Calculated properties

DFT-r2SCAN run on rhombohedral MgRh4Sn2 (R-3m) finished: CIE L* = 76, CIE a* = 5, CIE 1976 b* coordinate = 4, CIE 1976 a,b chroma = 7
DFT-HSE06 run on baddeleyite-type HfO2, K_i (remark: further charges may be stable) finished: ZPL energy for hole capture by the 0 charge state = 5.18 eV, structural relaxation energy after a defect of charge 0 captures a hole = 0.60 eV, average phonon energy for hole capture in charge state 0 = 69 meV, Huang–Rhys factor S (lower bound, hole capture, q = 0) = 8.7, classical barrier for nonradiative hole capture in charge state 0 = 8.78 eV, vertical emission energy for radiative hole capture by the 0 state = 4.58 eV
DFT-r2SCAN run on orthorhombic TiWB (Fmmm) finished: absorptive part ε_2 of the interband dielectric function averaged from 800 to 2500 nm = 30
HSE06+SOC run on tetragonal Ca5As3F (I4/mcm), conduction-band electrons finished: peak τ-scaled power factor σS²/τ at 300 K under the constraint abs(S) ≥ 100 μV K⁻¹ = 9.9 ×10¹⁰ W/(m K² s)
DFT-HSE06 run on Cd7HgS7Se (R3m), +2% uniaxial strain along [0001] finished: computed min. direct gap = 1.031 eV
DFT-r2SCAN run on W3Al (Pm-3n), (211) surface, ending in W over WAl finished: mean tensile surface stress (τ_11 + τ_22)/2 = 3.5 N/m
DFT-r2SCAN run on Y2ScCrS6 (P21/c) finished: elastic stiffness C11 = 126 GPa, elastic stiffness C12 = 68.4 GPa, elastic stiffness C13 = 46.6 GPa, elastic stiffness C22 = 181 GPa, elastic stiffness C23 = 58.5 GPa, elastic stiffness C33 = 137 GPa
r2SCAN+SOC run on monoclinic PdSeO3 (C2/m) (remark: The undoped crystal's own electrons and holes change the coefficient by 10 μV/K or more up to 10¹⁸ per cm³ at 600 K and up to 10¹⁹ at 900 K, and the second set's often at heavier doping and lower temperature too. Those values, of which some even have their sign reversed, hang on the gap, and on giving electrons and holes the same relaxation time. r2SCAN usually makes a gap too narrow. HSE06 gives these bands a gap of 2.18 eV) finished: 600 K thermoelectric power (TEP) without doping = -194 μV/K, 900 K thermoelectric power (TEP) without doping = -137 μV/K
DFT-r2SCAN run on Sr2Pd5Cu5 (Pmmm) finished: unscreened intraband plasma energy = 4.61 eV, lowest bare plasma energy over all polarisations = 4.33 eV, energy of the lowest plasmon mode = 7.11 eV, Q_LSP (−ε′/ε″) at 633 nm = 0.27, total solar absorptance of an opaque surface = 42 %, T_lum (film thickness 10 nm) = 33 %
DFT-r2SCAN run on spinel MgCo2O4, (211) surface plane, ISPIN = 1 (remark: may be polar) finished: surface energy γ = 2.39 J/m2
DFT-HSE06 run on In2O3, Ag migration by the interstitial mechanism, bixbyite, charge +1 (remark: this method missed its lab check) finished: migration energy barrier for 3D percolation = 1.19 eV
DFT-r2SCAN run on BaNdCuO2(BO3) (P4bm), at 600 K finished: median group speed of heat-carrying modes in the direction of poorest heat conduction = 2.2 km/s, median lifetime of the phonons responsible for heat conduction along the hardest heat-flow direction = 5.2 ps
PBEsol+DMFT run on tetragonal Rh2CoAs (I4/mmm) finished: largest persistent d-electron local moment in the paramagnet = 1.240 Bohr magnetons, maximum short-time (τ = 0) d-shell moment = 1.732 Bohr magnetons, mass enhancement m*/m = 2.801
DFT-PBEsol run on tetragonal Ni2AgIn (P4/mmm) finished: frequency of the lowest Γ-point optical mode (negative values denote imaginary frequencies) = 104.6 cm-1
r2SCAN+SOC run on wurtzite GeSi (P63mc) (remark: The undoped crystal's own electrons and holes change the coefficient by 10 μV/K or more up to 10¹⁸ per cm³ at 600 K and up to 10¹⁹ at 900 K, and the second set's often at heavier doping and lower temperature too. Those values, of which some even have their sign reversed, hang on the gap, and on giving electrons and holes the same relaxation time. r2SCAN usually makes a gap too narrow. HSE06 gives these bands a gap of 0.91 eV) finished: thermoelectric power of the undoped crystal parallel to the a axis at 600 K = -237 μV/K, thermoelectric power of the undoped crystal parallel to the a axis at 900 K = -205 μV/K, S_c (undoped, 600 K) = -166 μV/K, S_c (undoped, 900 K) = -115 μV/K
DFT-r2SCAN run on monoclinic Ta2Si2O8(SO4) (Cc) finished: splitting of the top two valence bands = 0.16 eV
DFT-r2SCAN run on tetragonal La12Ru3In2 (I4/mmm) finished: ω_p = 2.06 eV, rms electron group velocity at E_F = 2.19 ×10⁵ m/s, ρλ = 28.2 ×10⁻¹⁶ Ω m², lowest free-carrier plasma energy = 1.86 eV, largest intraband plasma frequency = 2.40 eV, figure of merit ρλ along the optimal transport axis = 22.2 ×10⁻¹⁶ Ω m²
DFT-r2SCAN run on tetragonal CaCoGa6 (P4/mmm) finished: unscreened intraband plasma energy = 5.21 eV, lowest bare plasma energy over all polarisations = 4.61 eV, energy of the lowest plasmon mode = 14.29 eV, total solar absorptance of an opaque surface = 38 %, T_lum (film thickness 10 nm) = 19 %, bandwidth of hyperbolic dispersion = 0.00 eV
r2SCAN+rVV10 run on CsNaSnBr4 (P21/m) finished: convex hull distance ΔE_hull = 94 meV atom⁻¹, cohesive energy (E_coh) = 3.00 eV/atom, ρ_calc = 3.97 g/cm^3, E_form (SOC) = -1.383 eV/atom
DFT-r2SCAN run on tetragonal Sr2ScPt4Ge3 (P-4m2) finished: reflectance (λ = 450 nm) = 42 %, reflectance (λ = 550 nm) = 45 %, reflectance (λ = 633 nm) = 44 %, reflectance (λ = 650 nm) = 44 %
DFT-r2SCAN run on RbNbCl6 (R-3m), (11-20) surface, 4.8 Å film finished: surface energy γ = 0.05 J/m2
mBEEF run on RhCo5Ni2 (Pmmn), neutral Co-on-Ni antisite, 32-atom cell, from the pure elements (remark: doubtful: it includes the strain energy of another functional's geometry) finished: formation energy = 0.20 eV
DFT-HSE06 run on KTlPuBr6 (P-31c) finished: computed minimum direct band gap = 1.62 eV
r2SCAN+rVV10 run on monoclinic ZrTaS4 (C2/m) finished: size of the Ta NMR quadrupolar coupling C_Q = 981 MHz, position of the highest-frequency peak in the tantalum NQR spectrum = 204 MHz